Calculated properties

Al3Mn2 (space group I4/mmm, tetragonal) was studied in r2SCAN meta-GGA, where its interband ε2 at 3 eV equals 16 and its interband ε2 at 5 eV equals 11.

Within r2SCAN meta-GGA, ZrTi2GaC (space group P4/mmm) is found to have an interband ε2 at 0.5 eV of 29, an interband ε2 at 0.75 eV of 21, an interband ε2 at 1 eV of 18, an interband ε2 at 1.25 eV of 16, an interband ε2 at 1.5 eV of 14 and an interband ε2 at 2 eV of 18.

Within r2SCAN meta-GGA, Ta2PtCu (space group Pmm2) is found to have an interband ε2 at 3 eV of 21 and an interband ε2 at 5 eV of 14.

Within r2SCAN meta-GGA, ZnPt5Y4 (space group C2/m, monoclinic) is found to have an interband ε2 at 3 eV of 13 and an interband ε2 at 5 eV of 7.3.

Ni2ScB4 (space group Immm, orthorhombic) was studied in r2SCAN meta-GGA, where its interband ε2 at 0.5 eV equals 34, its interband ε2 at 0.75 eV equals 19, its interband ε2 at 1 eV equals 20, its interband ε2 at 1.25 eV equals 22, its interband ε2 at 1.5 eV equals 28 and its interband ε2 at 2 eV equals 18.

GaPt3Sr2Ge4 (space group P-4m2, tetragonal) was studied in r2SCAN meta-GGA, where its interband ε2 at 0.5 eV equals 66, its interband ε2 at 0.75 eV equals 39, its interband ε2 at 1 eV equals 27, its interband ε2 at 1.25 eV equals 20, its interband ε2 at 1.5 eV equals 22 and its interband ε2 at 2 eV equals 16.

Within r2SCAN meta-GGA, AuPt2Te3 (space group P-3m1, trigonal) is found to have an interband ε2 at 3 eV of 12 and an interband ε2 at 5 eV of 7.4.

Within r2SCAN meta-GGA, Ni4TiSc3 (space group P4/mmm, tetragonal) is found to have an interband ε2 at 0.5 eV of 96, an interband ε2 at 0.75 eV of 33, an interband ε2 at 1 eV of 20, an interband ε2 at 1.25 eV of 11, an interband ε2 at 1.5 eV of 9.0 and an interband ε2 at 2 eV of 8.2.

Within r2SCAN meta-GGA, Ru2WAl (space group P4/mmm) is found to have an interband ε2 at 0.5 eV of 20, an interband ε2 at 0.75 eV of 9.8, an interband ε2 at 1 eV of 7.5, an interband ε2 at 1.25 eV of 11, an interband ε2 at 1.5 eV of 21 and an interband ε2 at 2 eV of 27.

Ru2DyGe2 (space group I4/mmm, tetragonal) was studied in r2SCAN meta-GGA, where its interband ε2 at 3 eV equals 9.3 and its interband ε2 at 5 eV equals 8.4.

Within r2SCAN meta-GGA, HfTa2B6 (space group P6/mmm) is found to have an interband ε2 at 0.5 eV of 66, an interband ε2 at 0.75 eV of 37, an interband ε2 at 1 eV of 26, an interband ε2 at 1.25 eV of 20, an interband ε2 at 1.5 eV of 18 and an interband ε2 at 2 eV of 14.

Within r2SCAN meta-GGA, CoSc3 (space group Pnma, orthorhombic) is found to have an interband ε2 at 0.5 eV of 52, an interband ε2 at 0.75 eV of 35, an interband ε2 at 1 eV of 25, an interband ε2 at 1.25 eV of 22, an interband ε2 at 1.5 eV of 25 and an interband ε2 at 2 eV of 22.